* PtSTe (space group R3m, No. 160): optB88-vdW cell volume (hexagonal axes) 202.6 Å³, number of formula units Z 3, volume per atom 22.51 Å³
* scheelite-type RbTcO4 (space group I41/a): DFT-PBE cell volume (Z = 4) 485.0 Å³
* ZrIrGe (space group Pnma, No. 62): DFT-r2SCAN cell volume (Z = 4) 201.4 Å³
* Fe₂As₂O₇ (space group C2/m, No. 12): CHGNet 0.3.0 (machine-learned potential) (remark: doubtful: it relaxed to a cell whose proportions differ from the given one's by over 8%) cell volume (22 atoms) 279.5 Å³, volume per atom 12.71 Å³